Computed values

Al2SrGeO6 (C2/c, no. 15), electron self-trapping by DFT-r2SCAN -> trapping energy 0.81 eV, level position below the CBM 3.00 eV, lattice distortion energy 2.19 eV, hopping barrier 0.81 eV
In3AgP2Te2 (P-4m2, no. 115), Ni atom occupying an In lattice site, Wyckoff 1d, x = 0, y = 0, z = 0.5 by r2SCAN+rVV10 with HSE06 band edges (remark: further charges may be stable) -> number of unpaired spins in charge state -1 2, number of unpaired spins in charge state -2 1
wurtzite-derived MoZn3N4 by r2SCAN shifted to the HSE06 gap -> absorption threshold for vertical transitions at α = 1 μm⁻¹ 3.66 eV, calculated absorption onset relative to the band gap 0.37 eV, absorption threshold for vertical transitions at α = 10 μm⁻¹ 3.73 eV, α at 589 nm (direct transitions only) 0.00 per μm, ideal solar cell efficiency for a 0.5 μm thick absorber with direct absorption only 0.6 %
NiSn intermetallic (P6/mmm, no. 191) by DFT-r2SCAN -> incompressibility 125 GPa